Computed values

1. KCaBiI6 [P312], (11-20) surface, 7.9 Å film: PET-OMAD-S (machine-learned potential) surface formation energy 0.2 J/m^2
2. Ba4PdO [Cmcm]: DFT (r2SCAN) O-site V_zz 0.65 ×10²¹ V/m², O quadrupolar asymmetry parameter η_Q 0.21, unsigned quadrupole coupling constant (QCC) of O 0.401 MHz, highest pure quadrupole resonance frequency of oxygen 0.119 MHz
3. monoclinic MnP4O12 [P2_1]: hybrid DFT (HSE06) high-frequency dielectric constant 2.78, refraction index 1.67, birefringence Δn 0.136, below-gap reflectance 0.063, electronic polarisability 21.0 Å³ per formula unit
4. tetragonal La2CoIr4P3 [P-4m2]: r2SCAN with spin–orbit coupling orbital contribution to the Co magnetic moment with spins oriented along the c axis 0.062 Bohr magnetons, Co orbital magnetic moment (spin quantization axis along [110]) 0.068 Bohr magnetons
5. monoclinic Ca2Cr2O7 [C2/m]: r2SCAN+U mean Ca on-site force constant 119 N/m, mean Cr on-site force constant 673 N/m, mean O on-site force constant 213 N/m
6. orthorhombic La4AsTe3 [Cmmm], (201) face: DFT (r2SCAN) vacuum work function 2.7 eV
7. SnGe4 [Imma]: DFT (r2SCAN) lowest zone-centre optic mode frequency (negative when imaginary) 51.20 1/cm
8. tetragonal Ga2SnTe [I-42d], holes: r2SCAN with spin–orbit coupling (remark: The undoped crystal's own electrons and holes change the coefficient by 10 μV/K or more up to 10¹⁹ per cm³ at 600 K and up to 10¹⁹ at 900 K, and the second set's often at heavier doping and lower temperature too. Those values, of which some even have their sign reversed, hang on the gap, and on giving electrons and holes the same relaxation time. r2SCAN usually makes a gap too narrow. HSE06 gives these bands a gap of 0.56 eV) maximum power factor divided by relaxation time at 300 K with a Seebeck coefficient magnitude of at least 100 μV/K 4.5 ×10¹⁰ W/(m K² s), maximum power factor divided by relaxation time at 600 K with a Seebeck coefficient magnitude of at least 100 μV/K 19 ×10¹⁰ W/(m K² s)
9. SnSb2O6 [P-31m]: mBJ conduction-band effective mass 0.41 m_e
10. rhombohedral BaSrBiSbO6 [R3]: DFT (r2SCAN) lattice parameter a 6.050 Å, lattice constant c 14.47 Å
11. rhombohedral AuAg [R-3m]: BEEF-vdW density of states N(E) averaged over approximately E_F ± 0.2 eV 0.282 states/eV per atom, ⟨v_F⟩ 13.52 10⁵ m/s
12. orthorhombic vanadia (V2O5) [Pbam]: DFT (r2SCAN) ratio of bulk modulus to shear modulus 1.35, longitudinal acoustic velocity 4.78 km/s, speed of sound (transverse waves) 2.92 km/s, mean sound velocity v_m 3.23 km/s, Debye temperature θ_D 402 K, minimum lattice thermal conductivity 1.0 W m-1 K-1
13. monoclinic zinc diselenite (ZnSe2O5) [C2/c], (110) face, Se-terminated, with O beneath, from the bulk band edges: hybrid DFT (HSE06) surface IP 7.0 eV
14. triclinic AlWO4 [P-1]: r2SCAN+U crystallographic density D_x 7.74 g/cm³ [experiment: AlWO4 (C2/m): density 7.69 g/cm³ (single crystal)]
15. PbZrO3–BaGeO3 heterointerface, coherently strained to (001)-oriented NdScO3: a dielectric-dependent hybrid with spin–orbit coupling (remark: this method failed a lab check: barrier for electrons) conduction band lineup (BaGeO3 measured from PbZrO3) -2.250 eV
16. tetragonal NaSrMgBiSe [P4/nmm], (101) face: r2SCAN+rVV10 surface formation energy 0.6 J/m^2
17. monoclinic Ti6As2O [C2/m]: DFT (r2SCAN) L* (CIELAB colour) 79, CIE a* 0.00, color parameter b* 5, chroma C* 5
18. trigonal BaTlAs [P3m1]: DFT (r2SCAN) lattice parameter a 4.636 Å, lattice constant c 5.444 Å
19. D022 niobium trialuminide, at 300 K: DFT (r2SCAN) median mean free path of heat carriers 42 nm, median velocity of the phonons responsible for heat conduction 3.9 km/s, median τ_ph (heat carriers) 11 ps
20. hexagonal MgSc4C2S [P-6m2], neutral vacant S site, 32-atom cell: rev-vdW-DF2 density of states N(E) averaged over approximately E_F ± 0.4 eV 0.606 states/eV per atom
21. trigonal CaPdIrO6 [P-31c]: DFT (r2SCAN) shear modulus of elasticity 48.5 GPa, Young's modulus E 127 GPa, negative ratio of transverse to axial strain 0.31, crystallographic density D_x 6.27 g/cm³, incompressibility K 98.4 GPa, universal elastic anisotropy index 0.65
22. monoclinic Tl2PdHgCl6 [C2/m]: DFT (r2SCAN) (remark: without LO-TO splitting) top zone-centre optical mode 354 1/cm
23. tetragonal Sr5Ca4 [I4/mmm]: DFT (r2SCAN) ρ × λ (worst axis) 24.0 ×10⁻¹⁶ Ω m², spin polarization of the current -2 %
24. monoclinic Sr2LaSbO6 [P2_1/c], holes: r2SCAN with spin–orbit coupling maximum power factor divided by relaxation time at 300 K 11 ×10¹⁰ W/(m K² s), maximum power factor divided by relaxation time at 600 K 16 ×10¹⁰ W/(m K² s), maximum power factor divided by relaxation time at 900 K 18 ×10¹⁰ W/(m K² s)